Calculated properties

When B2O3-I (P3121) is calculated with DFT-PBE, the cell volume is 149.7 Å³ and the number of atoms in the cell is 15.
When Hg₆TeS₅ (P1) is calculated with DFT-PBEsol, the unit cell volume is 296.2 Å³ and the number of atoms in the cell is 12.
When Mg₃Cd₃S₃Te₂Se (P31m) is calculated with DFT-PBE, the volume of the unit cell (12 atoms) is 343.5 Å³.
We ran PET-OMAD-S (machine-learned potential) on Ag₂S (P2₁2₁2₁) and found that its unit cell volume (Z = 4) is 208.4 Å³.
When TlTmHfSe₄ (P1̄) is calculated with r2SCAN+rVV10, the unit cell volume is 414.4 Å³, the number of atoms in the cell is 14 and the volume per atom is 29.60 Å³.
We ran DFT-r2SCAN on ScHf15N8 (Imm2) and found that its cell volume is 737.3 Å³ and its number of atoms in the cell is 48.
When Zr₃SSeTe₄ (P3m1) is calculated with rVV10, the unit cell volume (Z = 1) is 262.0 Å³.
When GdCuSn (P6₃mc) is calculated with DFT-PBE, the unit cell volume (6 atoms) is 134.0 Å³ and the volume per atom is 22.33 Å³.
When Sc₃IrGa₅ (P6̄2m) is calculated with DFT-r2SCAN, the cell volume V is 156.2 Å³ and the number of formula units Z is 1.
We ran PET-OMat-S (machine-learned potential) on Ga₅AlSb₆ (R3) and found that its volume of the unit cell (hexagonal axes) is 1083 Å³ and its number of formula units Z is 3.
We ran PET-OMAD-S (machine-learned potential) on Ga₂AlAsS₃ (Cm) and found that its unit-cell volume is 311.1 Å³, its number of formula units Z is 2 and its volume per atom is 22.22 Å³.
When Mg₃MnO₄ (I4/mmm) is calculated with r2SCAN+U, the unit cell volume is 156.8 Å³ and the number of formula units Z is 2.
When NiPdAl₂ (P2₁) is calculated with MACE-MPA-0 (machine-learned potential), the conventional cell volume is 108.4 Å³ and the number of formula units Z is 2.
We ran DFT-PBEsol on D88 Ti₅Si₃ and found that its volume of the unit cell (Z = 2) is 240.6 Å³.
We ran r2SCAN+U on NiZr₂O₅ (C2/c) and found that its unit cell volume (Z = 4) is 331.8 Å³.
When Zr₃RhAl₃Ge₂ (P6̄2m) is calculated with DFT-r2SCAN, the unit-cell volume is 155.3 Å³ and the number of formula units Z is 1.
We ran MS-PBEl on Ba2TaTiO6 (P4/mmm) and found that its volume of the unit cell (Z = 1) is 135.2 Å³.
We ran HSE06+D3 on Au₂N₄TeSe (P1) and found that its cell volume is 208.6 Å³ and its number of formula units Z is 1.
We ran DFT-PBEsol on NiAs-type ScTe and found that its cell volume V (Z = 2) is 98.18 Å³.
When SrZn2Al2 (I4/mmm) is calculated with DFT-r2SCAN, the conventional cell volume is 203.4 Å³ and the number of formula units Z is 2.
When KScO₂ (P6₃/mmc) is calculated with SevenNet-l3i5 (machine-learned potential), the unit cell volume is 112.8 Å³ and the number of atoms in the cell is 8.
We ran DFT-r2SCAN on Na₄AlSi₇ON₁₁ (P1) and found that its unit cell volume (24 atoms) is 256.6 Å³ and its volume per atom is 10.69 Å³.
We ran PET-OMat-S (machine-learned potential) on Co₂FeGa (P4/mmm) and found that its cell volume is 47.00 Å³ and its number of formula units Z is 1.
We ran DFT-r2SCAN on Li3Al2 (R-3m) and found that its conventional cell volume (hexagonal axes) is 242.7 Å³ and its number of atoms in the cell is 15.
When Mg₂Pt₅AsP (P4mm) is calculated with MS-B86bl, the unit cell volume is 142.9 Å³ and the number of atoms in the cell is 9.
When Sc5TiIn2N2 (I4/mmm) is calculated with optPBE-vdW, the conventional cell volume is 347.5 Å³ and the number of atoms in the cell is 20.
When Au₉Zn₂Cu (Cmmm) is calculated with DFT-r2SCAN, the unit cell volume is 393.8 Å³ and the number of formula units Z is 2.
When ordered Sn₀.₁Ge₀.₉ (R3m) is calculated with SevenNet-0 (machine-learned potential), the unit cell volume (hexagonal axes) is 750.3 Å³ and the number of atoms in the cell is 30.
When corundum V₂O₃ (R3̄c) is calculated with DFT-PBEsol, the volume of the conventional unit cell (hexagonal axes) is 281.9 Å³, the number of formula units Z is 6 and the volume per atom is 9.398 Å³.
When FeCoIr2 (I-4m2) is calculated with DFT-r2SCAN, the conventional cell volume is 103.2 Å³ and the number of atoms in the cell is 8.
We ran r2SCANh on BaIr2O5 (P-1) and found that its volume of the conventional unit cell (16 atoms) is 223.5 Å³ and its volume per atom is 13.97 Å³.
We ran DFT-r2SCAN on Cu₂BeSiO₄ (Pc) and found that its conventional cell volume (16 atoms) is 154.4 Å³.